Computed values

Mg2SnBi (space group P1) was studied in r²SCAN+rVV10, where its R at λ = 450 nm equals 57 %, its R at λ = 550 nm equals 53 %, its R at λ = 633 nm equals 52 % and its R at λ = 650 nm equals 52 %. Mn6CoRu (space group Cmmm) was studied in DFT-r2SCAN, where its R at λ = 450 nm equals 57 %, its R at λ = 550 nm equals 57 %, its R at λ = 633 nm equals 55 % and its R at λ = 650 nm equals 55 %. AuAsO3 (space group C2/m) was studied in DFT-r2SCAN, where its R at λ = 450 nm equals 19 %, its R at λ = 550 nm equals 17 %, its R at λ = 633 nm equals 16 % and its R at λ = 650 nm equals 16 %. CaZn4 (space group Cmcm) was studied in DFT-r2SCAN, where its R at λ = 450 nm equals 68 %, its R at λ = 550 nm equals 71 %, its R at λ = 633 nm equals 76 % and its R at λ = 650 nm equals 76 %. LaSbTe (space group P4/nmm) was studied in r²SCAN+rVV10, where its R at λ = 450 nm equals 37 %, its R at λ = 550 nm equals 26 %, its R at λ = 633 nm equals 29 % and its R at λ = 650 nm equals 33 %. Within DFT-r2SCAN, HfCoRu2B (space group P4/mmm) is found to have a R at λ = 450 nm of 51 %, a R at λ = 550 nm of 48 %, a R at λ = 633 nm of 47 % and a R at λ = 650 nm of 47 %. Ba2In4Ga3Sn (space group P-4m2) was studied in DFT-r2SCAN, where its R at λ = 450 nm equals 63 %, its R at λ = 550 nm equals 60 %, its R at λ = 633 nm equals 60 % and its R at λ = 650 nm equals 60 %. Zr4N3 (space group C2/m) was studied in DFT-r2SCAN, where its R at λ = 450 nm equals 43 %, its R at λ = 550 nm equals 48 %, its R at λ = 633 nm equals 53 % and its R at λ = 650 nm equals 53 %. Within DFT-r2SCAN, Zr6Pt7Al16 (space group Fm-3m) is found to have a R at λ = 450 nm of 49 %, a R at λ = 550 nm of 51 %, a R at λ = 633 nm of 48 % and a R at λ = 650 nm of 49 %. Within DFT-r2SCAN, SrLa2Au2 (space group P4/mbm) is found to have a R at λ = 450 nm of 52 %, a R at λ = 550 nm of 59 %, a R at λ = 633 nm of 63 % and a R at λ = 650 nm of 62 %. Within DFT-r2SCAN, La2Rh3AgAs4 (space group P-4m2) is found to have a R at λ = 450 nm of 41 %, a R at λ = 550 nm of 39 %, a R at λ = 633 nm of 40 % and a R at λ = 650 nm of 42 %. Within DFT-r2SCAN, Ta6Ni16Si7 (space group Fm-3m) is found to have a R at λ = 450 nm of 52 %, a R at λ = 550 nm of 56 %, a R at λ = 633 nm of 57 % and a R at λ = 650 nm of 55 %. ZrRuGa2 (space group P21/m) was studied in DFT-r2SCAN, where its R at λ = 450 nm equals 49 %, its R at λ = 550 nm equals 51 %, its R at λ = 633 nm equals 51 % and its R at λ = 650 nm equals 51 %. MoRh2Pd (space group Pmmn) was studied in DFT-r2SCAN, where its R at λ = 450 nm equals 69 %, its R at λ = 550 nm equals 67 %, its R at λ = 633 nm equals 66 % and its R at λ = 650 nm equals 66 %. Within DFT-r2SCAN, Zr2TiPd4P4 (space group Pm) is found to have a R at λ = 450 nm of 47 %, a R at λ = 550 nm of 50 %, a R at λ = 633 nm of 54 % and a R at λ = 650 nm of 54 %. Mg3Ir3Ga2B (space group P-62m) was studied in DFT-r2SCAN, where its R at λ = 450 nm equals 49 %, its R at λ = 550 nm equals 48 %, its R at λ = 633 nm equals 44 % and its R at λ = 650 nm equals 44 %. Within DFT-r2SCAN, Y2RuRh (space group P4/mmm) is found to have a R at λ = 450 nm of 37 %, a R at λ = 550 nm of 44 %, a R at λ = 633 nm of 50 % and a R at λ = 650 nm of 52 %. Within r²SCAN+rVV10, Cu2SnTe4 (space group I-42m) is found to have a R at λ = 450 nm of 30 %, a R at λ = 550 nm of 22 %, a R at λ = 633 nm of 23 % and a R at λ = 650 nm of 25 %. Sr8In (space group I4/mmm) was studied in DFT-r2SCAN, where its R at λ = 450 nm equals 53 %, its R at λ = 550 nm equals 60 %, its R at λ = 633 nm equals 64 % and its R at λ = 650 nm equals 63 %. Within DFT-r2SCAN, La2Ru2Ir3B4 (space group Fmmm) is found to have a R at λ = 450 nm of 48 %, a R at λ = 550 nm of 48 %, a R at λ = 633 nm of 47 % and a R at λ = 650 nm of 46 %. Within DFT-r2SCAN, Pd6Ge2As (space group P-62m) is found to have a R at λ = 450 nm of 52 %, a R at λ = 550 nm of 60 %, a R at λ = 633 nm of 60 % and a R at λ = 650 nm of 59 %. Within DFT-r2SCAN, W2MoCoB3 (space group Cmcm) is found to have a R at λ = 450 nm of 52 %, a R at λ = 550 nm of 58 %, a R at λ = 633 nm of 59 % and a R at λ = 650 nm of 59 %. Zr6Ir5Cu (space group Immm) was studied in DFT-r2SCAN, where its R at λ = 450 nm equals 37 %, its R at λ = 550 nm equals 48 %, its R at λ = 633 nm equals 58 % and its R at λ = 650 nm equals 59 %. Mg5Pt6Ga (space group Immm) was studied in DFT-r2SCAN, where its R at λ = 450 nm equals 56 %, its R at λ = 550 nm equals 57 %, its R at λ = 633 nm equals 61 % and its R at λ = 650 nm equals 61 %. Within DFT-r2SCAN, Nb5W4Al (space group P4/mmm) is found to have a R at λ = 450 nm of 56 %, a R at λ = 550 nm of 60 %, a R at λ = 633 nm of 62 % and a R at λ = 650 nm of 62 %. Within r²SCAN+rVV10, Ca4BiAs2 (space group I-42d) is found to have a R at λ = 450 nm of 38 %, a R at λ = 550 nm of 29 %, a R at λ = 633 nm of 19 % and a R at λ = 650 nm of 18 %. PdSc6Se3S2 (space group C2/m) was studied in DFT-r2SCAN, where its R at λ = 450 nm equals 24 %, its R at λ = 550 nm equals 37 %, its R at λ = 633 nm equals 51 % and its R at λ = 650 nm equals 52 %. Pd5AgGa (space group P4/mmm) was studied in DFT-r2SCAN, where its R at λ = 450 nm equals 52 %, its R at λ = 550 nm equals 57 %, its R at λ = 633 nm equals 60 % and its R at λ = 650 nm equals 61 %. Within DFT-r2SCAN, Ca3Pd7Ga4 (space group C2/m) is found to have a R at λ = 450 nm of 53 %, a R at λ = 550 nm of 56 %, a R at λ = 633 nm of 59 % and a R at λ = 650 nm of 60 %. CaGaAs (space group Cmcm) was studied in DFT-r2SCAN, where its R at λ = 450 nm equals 45 %, its R at λ = 550 nm equals 39 %, its R at λ = 633 nm equals 37 % and its R at λ = 650 nm equals 37 %. Within DFT-r2SCAN, Ti6V7 (space group R-3m) is found to have a R at λ = 450 nm of 62 %, a R at λ = 550 nm of 64 %, a R at λ = 633 nm of 63 % and a R at λ = 650 nm of 63 %. V3Pd2 (space group I4/mmm) was studied in DFT-r2SCAN, where its R at λ = 450 nm equals 59 %, its R at λ = 550 nm equals 64 %, its R at λ = 633 nm equals 62 % and its R at λ = 650 nm equals 62 %.